Task: estimate the PET-OMat-S (machine-learned potential) result for CdHgBe2Te4 (space group P3m1).
Answer: shear modulus (Hill average) 18.35 GPa, Young's modulus (Hill average) 47.98 GPa, elastic constant C11 60.60 GPa, elastic constant C12 27.59 GPa, elastic constant C13 26.27 GPa and elastic constant C33 99.78 GPa

Q: What does PET-OMAD-S (machine-learned potential) give for CaTi$_{2}$Ga$_{4}$ (space group I4/mmm)?
A: The formation energy is -0.49 eV/atom.

Task: estimate the r2SCAN meta-GGA result for CuAlTeO$_{6}$ (space group P4$_{2}$nm).
Answer: mean Bader charge (Cu) 1.55 e, mean Bader charge (Al) 2.60 e, mean Bader charge (Te) 3.49 e and mean Bader charge (O) -1.27 e

Q: What does r2SCAN meta-GGA give for MgPd$_{3}$B (space group Cm)?
A: The permittivity at 633 nm (ε1) is -2.8 and the permittivity at 633 nm (ε2) is 13.

Task: estimate the r2SCAN meta-GGA result for Zr$_{6}$Zn$_{5}$Sn (space group Immm).
Answer: unscreened plasma energy of free electrons 3.18 eV, least unscreened plasma energy over polarisations 2.85 eV, lowest plasmon 15.31 eV, sunlight absorbed by an opaque piece 44 %, daylight through a 10 nm film 28 % and width of hyperbolic range 0.00 eV

Task: estimate the r2SCAN+rVV10 result for TbDyAg2Te4 (space group Cmm2) (remark: 4f levels left out).
Answer: calculated least direct gap 1.09 eV, calculated band gap with spin-orbit coupling 0.98 eV and calculated least direct gap with spin-orbit coupling 1.01 eV

Q: What does GFN1-xTB (tight binding) give for Ag2CdI4 (space group I-42m) (-2.4% biaxial strain in the (100) plane)?
A: The lowest optical phonon at the zone centre (negative if imaginary) is 36.16 cm⁻¹.

Q: What does HSE06 + spin-orbit coupling give for p-type transport in Ca$_{2}$Zn$_{2}$P$_{3}$ (space group C2/m)?
A: The Seebeck coefficient at 300 K (doping 1e+18 per cm³) is 489 μV/K, the Seebeck coefficient at 300 K (doping 1e+19 per cm³) is 293 μV/K, the Seebeck coefficient at 300 K (doping 1e+20 per cm³) is 112 μV/K and the Seebeck coefficient at 300 K (doping 1e+21 per cm³) is 11 μV/K.

Q: What does r2SCAN meta-GGA give for CuCr$_{2}$SnO$_{6}$ (space group R3)?
A: The formation energy is -1.83 eV/atom.

Q: What does HSE06 hybrid DFT give for beta-AuSe (space group C2/m)?
A: The calculated band gap is 0.14 eV.
Experiment gives it a band gap of 0.6 eV (α, bulk).

Task: estimate the r2SCAN meta-GGA result for K2La2Ti3O10 (space group I4/mmm).
Answer: energy above hull 0.0 meV/atom, cohesive energy 6.38 eV/atom and density 4.89 g/cm³

Q: What does HSE06 + spin-orbit coupling give for the In$_{0.4375}$Al$_{0.125}$Ga$_{0.4375}$P–GaAs heterointerface, (110) orientation, at the in-plane lattice constant of GaAs?
A: The electron barrier from the first layer into the second is -0.279 eV, the hole barrier from the first layer into the second is -0.537 eV, the calculated first layer's gap is 2.121 eV and the calculated second layer's gap is 1.304 eV.

Q: What does r2SCAN meta-GGA give for SrNiAl$_{9}$ (space group P6$_{3}$/mmc)?
A: The elastic constant (C11) is 119 GPa, the elastic constant (C12) is 48.2 GPa, the elastic constant (C13) is 49.4 GPa, the elastic constant (C33) is 179 GPa and the elastic constant (C44) is 54.1 GPa.

Q: What does r2SCAN+rVV10 give for a tetragonal AlInAs$_{2}$(001) [zincblende (100)]/cubic InP(100) stack, coincidence cell 2 (remark: not checked against measurements)?
A: The valence offset (film less substrate) is 0.18 eV and the conduction offset (film less substrate) is 0.26 eV.

Q: What does SevenNet-0 (machine-learned potential) give for K3InI4 (space group I4/mmm) (+1% uniaxial strain along [100])?
A: The energy relative to the unstrained cell is 0.336 meV/atom and the uniaxial stress, positive in tension is 0.227 GPa.

Q: What does r2SCAN meta-GGA give for the (001) surface of CaAl$_{4}$ (space group I4/mmm) (outermost layer a half layer of Ca, subsurface Al)?
A: The outer atoms move out from slab middle (Ca) is -0.19 Å.

Q: What does r2SCAN meta-GGA give for AgAu$_{2}$Bi (space group P4/mmm)?
A: The electrons per atom (filled shells, Ag 4d) is 9.9, the band centre from the Fermi level (filled shells, Ag 4d) is -4.78 eV, the electrons per atom (filled shells, Au 5d) is 9.7, the band centre from the Fermi level (filled shells, Au 5d) is -4.56 eV, the electrons per atom (filled shells, Bi 6s) is 1.9 and the band centre from the Fermi level (filled shells, Bi 6s) is -11.17 eV.

Task: estimate the r2SCAN+rVV10 result for Sn6PTe3Se2 (space group C2/m).
Answer: states at Fermi level with spin-orbit coupling 0.32 per eV per atom

Q: What does r2SCAN meta-GGA give for ZrPtZn$_{11}$ (space group C2/m)?
A: The plasma frequency is 4.79 eV, the rms Fermi velocity is 6.89 ×10⁵ m/s, the resistivity times mean free path is 15.8 ×10⁻¹⁶ Ω m², the lowest plasma frequency is 4.17 eV, the highest plasma frequency is 5.60 eV and the resistivity times mean free path along best axis is 12.1 ×10⁻¹⁶ Ω m².

Q: What does r2SCAN meta-GGA give for TiPd$_{2}$Pt (space group P4/mmm)?
A: The formation energy is -0.76 eV/atom.

Q: What does HSE06 + spin-orbit coupling give for electrons as charge carriers in brucite Mg(OH)$_{2}$?
A: The Seebeck coefficient at 300 K (doping 1e+18 per cm³) is -391 μV/K, the Seebeck coefficient at 300 K (doping 1e+19 per cm³) is -201 μV/K and the Seebeck coefficient at 300 K (doping 1e+20 per cm³) is -62 μV/K.

Q: What does HSE06 + spin-orbit coupling give for electrons in SnS (space group P-1)?
A: The Seebeck coefficient at 600 K (doping 1e+18 per cm³) is -454 μV/K, the Seebeck coefficient at 600 K (doping 1e+19 per cm³) is -260 μV/K and the Seebeck coefficient at 600 K (doping 1e+20 per cm³) is -106 μV/K.

Task: estimate the r2SCAN+U result for Mn2O3 (space group P-1).
Answer: electrons per atom (filled shells, Mn 3d) 4.9, band centre from the valence band top (filled shells, Mn 3d) -3.89 eV, electrons per atom (filled shells, O 2p) 5.1 and band centre from the valence band top (filled shells, O 2p) -3.80 eV

Task: estimate the r2SCAN + spin-orbit coupling result for PtGeS4 (space group P2/m).
Answer: valence spin splitting 0.00 meV, valence spin splitting coefficient α 0.00 eV Å, conduction spin splitting 0.00 meV and conduction spin splitting coefficient α 0.00 eV Å

Q: What does r2SCAN+rVV10 give for KSmSe2 (space group R-3m) (at 300 K)?
A: The lattice thermal conductivity (a) is 5.1 W/(m K), the lattice thermal conductivity (b) is 5.1 W/(m K) and the lattice thermal conductivity (c) is 2.2 W/(m K).

Q: What does r2SCAN meta-GGA give for K2CdThTe2S2 (space group P2/m)?
A: The hole mass (harmonic mean over directions) is 0.464 m_e and the highest zone-centre vibration of the computed cell is 252.2 cm⁻¹.

Task: estimate the r2SCAN+U+rVV10 result for CsBe$_{2}$MnCl$_{8}$ (space group P$\bar{1}$).
Answer: electron density of states mass 2.5 m_e, effective density of conduction states at 300 K 9.7e+19 per cm³, distance to the conduction bottom of the other spin 2.95 eV, hole mass 2.1 m_e, hole density of states mass 1.6 m_e and effective density of valence states at 300 K 5.1e+19 per cm³

Q: What does r2SCAN meta-GGA give for CaFeOS (space group P6$_{3}$mc)?
A: The electrons per atom (filled shells, Fe 3d) is 6.4, the band centre from the valence band top (filled shells, Fe 3d) is -3.19 eV, the electrons per atom (filled shells, O 2p) is 5.3, the band centre from the valence band top (filled shells, O 2p) is -4.19 eV, the electrons per atom (filled shells, S 3p) is 5.1 and the band centre from the valence band top (filled shells, S 3p) is -4.29 eV.

Task: estimate the Meep, on r2SCAN+rVV10 result for Hg$_{2}$ZnIn$_{6}$P$_{5}$S$_{4}$ (space group I$\bar{4}$m2) (gap: HSE06, wavelength: 193, period: 100, width: 30, height: 150).
Answer: wire-grid extinction ratio at 193 nm 20.7 dB and wire-grid transmittance at 193 nm 30 %

Task: estimate the r2SCAN+U result for GaCrWO6 (space group P42nm).
Answer: field gradient Vzz (Ga) -0.97 ×10²¹ V/m², field gradient's asymmetry (Ga) 0.10, quadrupole coupling size (Ga) 4.02 MHz, highest NQR line (Ga) 2.02 MHz, field gradient Vzz (Cr) -0.67 ×10²¹ V/m² and field gradient's asymmetry (Cr) 0.67

Task: estimate the r2SCAN meta-GGA result for ordered BaMg$_{2.5}$Zn$_{2.5}$ (space group Pmmm).
Answer: colour CIELAB (L*) 84, colour CIELAB (a*) 1, colour CIELAB (b*) 0.00 and colour CIELAB (C*) 1

Task: estimate the r2SCAN meta-GGA result for SrRhSi$_{2}$ (space group P2$_{1}$/m).
Answer: resistivity times mean free path along worst axis 49.7 ×10⁻¹⁶ Ω m²